DFT (r2SCAN) gives Ca6Sn2ON (Fm-3m) a N 2p orbital occupancy per atom of 4.9 and a centre of gravity of the occupied N 2p states with respect to the Fermi energy of -1.54 eV. PET-OMat-S (machine-learned potential) gives KCu2SbSe4 (I-42m) a volume of 27.3 A^3/atom. DFT (r2SCAN) predicts that BiInO4 (P2/c) (for T = 600 K) has a median phonon mean free path for heat conduction of 25 nm, a median group velocity of heat-carrying phonons of 2.4 km/s and a median lifetime of heat-carrying phonons of 8.9 ps. the study of adsorption in the RPA (on RPBE's orbitals and structures) predicts that the (10-10) PtGa surface (P6_3/mmc) (sites: 2) has a ΔE_RPA(top − best non-top site) for CO of 0.03 eV. r2SCAN with spin–orbit coupling predicts that ordered CuIn0.5Al0.5Te2 (I-42m) has a r²SCAN energy gap with spin-orbit interaction of 0.50 eV. DFT (r2SCAN) predicts that MnFeSi2 (P4/mmm) has an interband ε2 at 0.5 eV of 11, an interband ε2 at 0.75 eV of 7.0, an interband ε2 at 1 eV of 9.2, an interband ε2 at 1.25 eV of 11, an interband ε2 at 1.5 eV of 14 and an interband ε2 at 2 eV of 11. hybrid DFT (HSE06) predicts that ordered W0.75Mo0.25TeSe (P3m1) has a calculated minimum vertical gap between the valence and conduction bands of 0.90 eV, a calculated E_gap with SO coupling of 0.59 eV and a calculated lowest direct bandgap including spin-orbit interaction of 0.59 eV. SG4 gives a neutral W-site vacancy in TaWMoP3 (R3) (vs. pure elements, 24 atoms/cell) (remark: doubtful: it includes the strain energy of another functional's geometry) a defect formation enthalpy ΔHf of 2.12 eV. r2SCAN with HSE06 band edges predicts that S at the O position in rutile GeO2 (at the allowed chemical potentials that minimize its formation energy) (remark: further charges may be stable) has an E_form (EF at midgap) of 3.98 eV. PBEsol+DMFT at 600 K with a fixed double counting predicts that FeTiTe (F-43m) has a smaller of the magnetic-ion shares of the valence and conduction band edge states in DMFT, taken as 0 when no gap exists or a wide band sets it of 0.00 % and a site-averaged persistent magnetic moment μ_Fe in DMFT of 0.00 μ_B. r2SCAN with spin–orbit coupling predicts that CrPd3 (I4/mmm) has a magnetocrystalline anisotropy constant of 0.65 MJ/m³ and a magnetic anisotropy energy (MAE) of 0.24 meV per magnetic atom. DFT-PBEsol gives RbHgInF6 (P312) (remark: doubtful) a harmonic mean of the directional hole effective masses of 7.555 mₑ. r2SCAN+rVV10 shifted to the HSE06 gap gives RbSeBr3 (P1) a calculated optical absorption onset relative to Eg of 0.15 eV, an E_onset (direct absorption, α = 10/μm) of 2.95 eV, an optical absorption coefficient for vertical transitions at a wavelength of 589 nm of 0.00 per μm and a theoretical maximum power conversion efficiency of a 0.5 μm thick solar cell from direct absorption of 6.7 %. r2SCAN+rVV10 predicts that RbPaSe2S (P4/mmm) has an average Bader charge of Rb of 0.85 e, an average Bader charge of Pa of 2.23 e, an average Bader charge of Se of -1.01 e and an average Bader charge of S of -1.06 e. DFT (r2SCAN) predicts that Pd2Bi (Cmc2_1) has an average Bader charge of Pd of -0.26 e and an average Bader charge of Bi of 0.51 e. DFT (r2SCAN) predicts that Zr3Co (I-42m) has a closest Zr–Co contact distance of 2.63 Å.